MS2 run on PdPtGe (space group No. 157), neutral Pd vacancy, 27-atom cell, from the pure elements (remark: doubtful: it includes the strain energy of another functional's geometry) finished: ΔE_f = 1.2 eV
AM05 run on MgPd4Zn2Ga (space group No. 123), neutral Ga vacancy, 32-atom cell, from the pure elements (remark: doubtful: it includes the strain energy of another functional's geometry) finished: ΔE_f = 1.9 eV
DFT (r2SCAN) run on Sr2SnGe2 (space group No. 127), neutral Ge vacancy, 30-atom cell, from the pure elements finished: ΔE_f = 0.6 eV
BEEF-vdW run on HfPt6Cu (space group P4/mmm), neutral Pt-on-Cu antisite, 32-atom cell, from the pure elements (remark: doubtful: it includes the strain energy of another functional's geometry) finished: ΔE_f = 0.7 eV
DFT (r2SCAN) run on La2Cu2O5 (space group No. 15), neutral O vacancy, site 8f at 0.17 0.28 0.96, O-rich finished: ΔE_f = 2.0 eV
DFT (r2SCAN) run on Sc3Cu2Zn3 (space group No. 189), neutral He interstitial, 24-atom cell, from the pure elements finished: ΔE_f = 1.5 eV
DFT (r2SCAN) run on Sc6ZnAl5 (space group No. 65), neutral Sc vacancy (14-fold site), 36-atom cell, from the pure elements finished: ΔE_f = 1.8 eV
DFT (PBEsol) run on Zr4Ag (space group No. 139), neutral C interstitial, 25-atom cell, Zr-rich finished: ΔE_f = -1.3 eV
DFT (r2SCAN) run on LaFe2AsN (space group Cmcm), neutral La vacancy, La-rich finished: ΔE_f = 3.7 eV
r2SCAN+rVV10 run on Sb16Se3 (space group No. 166), neutral Se vacancy, site 6c at 0 0 0.36, Se-rich (remark: ends as Sb on Se's site beside a vacancy of Sb) finished: ΔE_f = 1.0 eV
rVV10 run on Sb4SeTe5 (space group Cm), neutral Se-on-Te antisite (site 3 of 5), 30-atom cell, from the pure elements finished: ΔE_f = -0.2 eV
DFT (r2SCAN) run on Sc2Se3 (space group No. 70), neutral Sc vacancy, site 16g at 0.12 0.12 0.04, Sc-rich finished: ΔE_f = 7.2 eV
DFT (PBEsol) run on filled skutterudite Co4SnSb12, neutral Co vacancy, 34-atom cell, from the pure elements (remark: doubtful) finished: ΔE_f = 1.6 eV
DFT (r2SCAN) run on Cd3Hg2Se2Te3 (space group No. 8), neutral Cd vacancy (next to 1 Se and 3 Te), 30-atom cell, from the pure elements (remark: doubtful) finished: ΔE_f = 2.8 eV
r2SCAN+rVV10 run on ordered Mg0.5Cd0.5Te (space group No. 122), neutral Te vacancy, Te-rich finished: ΔE_f = 3.2 eV
r2SCAN+SOC run on TaMo2Si6 (space group No. 21), neutral Si vacancy (next to 2 Mo, 5 Si and 3 Ta), 36-atom cell, from the pure elements (remark: doubtful: it includes the strain energy of another functional's geometry) finished: ΔE_f = 1.8 eV
DFT (PBEsol) run on Hf3Zr3C2N4 (space group No. 156), neutral Zr vacancy (site 3 of 3), 36-atom cell, from the pure elements finished: ΔE_f = 5.5 eV
DFT (r2SCAN) run on B2 PdCu (space group No. 221), neutral Pd vacancy, Pd-rich finished: ΔE_f = 1.4 eV
DFT (r2SCAN) run on TiBi2 (space group No. 70), neutral Bi vacancy, site 16f at 0.12 0.29 0.12, Bi-rich finished: ΔE_f = 1.5 eV
DFT (r2SCAN) run on CuPdS2 (space group Pmna), neutral Cu vacancy, Cu-rich finished: ΔE_f = 1.4 eV
SevenNet-0 (machine-learned potential) run on HfTaSe (space group No. 129), neutral interstitial Se, 24-atom cell, from the pure elements (remark: doubtful: it includes the strain energy of another functional's geometry) finished: ΔE_f = 1.4 eV
DFT (r2SCAN) run on LaIrIn5 (space group No. 123), neutral La vacancy, La-rich finished: ΔE_f = 3.0 eV
DFT-LDA run on ordered AlP0.5As0.5 (space group No. 166), neutral As-on-Al antisite defect (next to 6 As), 32-atom cell, from the pure elements finished: ΔE_f = 0.9 eV
DFT (r2SCAN) run on Hf2CuSi4 (space group Cmcm), neutral Si vacancy, site 4c at 0 0.48 0.25, Si-rich finished: ΔE_f = 1.1 eV
rev-vdW-DF2 run on HfZr3NbN5 (space group R3m), neutral Zr vacancy (site 1 of 3), 30-atom cell, from the pure elements (remark: doubtful: it includes the strain energy of another functional's geometry) finished: ΔE_f = 2.8 eV
DFT-LDA run on AlB2As3 (space group P3m1), neutral As-on-Al antisite, 54-atom cell, from the pure elements (remark: doubtful: it includes the strain energy of another functional's geometry) finished: ΔE_f = 1.8 eV
PET-OMat-S (machine-learned potential) run on Ta2FeIr2NiZn2 (space group No. 115), neutral Zn-on-Ta antisite defect, 32-atom cell, from the pure elements finished: ΔE_f = 0.9 eV
PET-MAD-S 1.6 (machine-learned potential) run on NbWRuCo5 (space group No. 25), neutral W-on-Ru antisite defect, 32-atom cell, from the pure elements finished: ΔE_f = 0.8 eV
DFT (r2SCAN) run on Ag2VO2(AsO4) (space group No. 2), neutral Ag vacancy, site 2i at 0.11 0.39 0.21, Ag-rich finished: ΔE_f = 1.1 eV
DFT (PBEsol) run on Ba3Sc2WO9 (space group No. 164), neutral Ba vacancy (site 1 of 2), 30-atom cell, from the pure elements finished: ΔE_f = 8.9 eV
r2SCAN+U run on MnBO3 (space group No. 15), neutral Mn vacancy, Mn-rich finished: ΔE_f = 7.3 eV
rev-vdW-DF2 run on TiTaC2 (space group No. 123), neutral Ti vacancy, 32-atom cell, from the pure elements (remark: doubtful: it includes the strain energy of another functional's geometry) finished: ΔE_f = 6.6 eV